First-principles data

ordered Cd0.25Zn0.75Se (Amm2, orthorhombic), Cd_Zn, Wyckoff 2a (0, 0, 0.5), at the chemical potential limit that most favors the defect | r2SCAN+rVV10 with HSE06 band edges | E_f(q = 0, EF = E_VBM): -0.05 eV
Cd4OS3 (Pmn21, orthorhombic), N_O, at the allowed chemical potentials that minimize its formation energy | r2SCAN with HSE06 band edges | E_f(q = +1, EF = E_VBM): 3.20 eV | E_f(q = 0, EF = E_VBM): 3.09 eV | E_f(q = -1, EF = E_VBM): 4.08 eV
SrMgSbF (P4/nmm, tetragonal), O_F, at the allowed chemical potentials that minimize its formation energy | r2SCAN with HSE06 band edges | E_f(q = 0, EF = E_VBM): 1.93 eV | E_f(q = -1, EF = E_VBM): 1.96 eV
SrLaGa3O7 (Cmm2, orthorhombic), Y_Sr, at the allowed chemical potentials that minimize its formation energy | r2SCAN with HSE06 band edges | E_f(q = +1, EF = E_VBM): -2.94 eV | E_f(q = -1, EF = E_VBM): 6.33 eV
Sr2(CN2)Cl2 (C2/m), Si on N's site, in the growth that favours it most | r2SCAN with HSE06 band edges (remark: further charges may be stable) | E_f(q = +1, EF = E_VBM): 2.79 eV | E_f(q = 0, EF = E_VBM): 4.61 eV | E_f(q = -1, EF = E_VBM): 8.03 eV
BiBO3 (P21/c, monoclinic), C_O, 4e (0.43, 0.61, 0.33), under optimal growth conditions for forming this defect | r2SCAN with HSE06 band edges (remark: further charges may be stable) | E_f(q = +2, EF = E_VBM): 1.48 eV | E_f(q = +1, EF = E_VBM): 3.05 eV | E_f(q = 0, EF = E_VBM): 5.04 eV | E_f(q = -1, EF = E_VBM): 7.27 eV
LiTlNd2Mo4O16 (C2/c, monoclinic), Li_Tl, at the allowed chemical potentials that minimize its formation energy | r2SCAN with HSE06 band edges (remark: further charges may be stable) | E_f(q = 0, EF = E_VBM): 0.57 eV
monoclinic Ag2CO3, H_i, atomic chemical potentials pinned by the products of host decomposition | r2SCAN with HSE06 band edges (remark: further charges may be stable) | E_f(q = +1, EF = E_VBM): 0.48 eV | E_f(q = -1, EF = E_VBM): 3.59 eV
BaNdGaO4 (P212121), N on O's site, site 4a at 0.16 0.75 0.47, in the growth that favours it most | r2SCAN with HSE06 band edges | E_f(q = +3, EF = E_VBM): -2.04 eV | E_f(q = +2, EF = E_VBM): -1.22 eV | E_f(q = 0, EF = E_VBM): 2.32 eV | E_f(q = -1, EF = E_VBM): 4.53 eV
ordered GaSb0.125As0.875 (F-43m, cubic), C_Sb, at the allowed chemical potentials that minimize its formation energy | r2SCAN with HSE06 band edges | E_f(q = 0, EF = E_VBM): 1.49 eV | E_f(q = -1, EF = E_VBM): 1.52 eV
Ca5Al2Sb6 (Pbam, orthorhombic), Te_Sb, 4h site at (0.16, 0.09, 0.5), under the most favorable growth conditions for the defect | r2SCAN+rVV10 with HSE06 band edges (remark: further charges may be stable) | E_f(q = +1, EF = E_VBM): 0.44 eV | E_f(q = -1, EF = E_VBM): 1.80 eV
Ca3Al2O6 (I4/mmm, tetragonal), V_Ca, 4e (0, 0, 0.18), under optimal growth conditions for forming this defect | r2SCAN with HSE06 band edges (remark: further charges may be stable) | E_f(q = -1, EF = E_VBM): 3.43 eV | E_f(q = -2, EF = E_VBM): 4.27 eV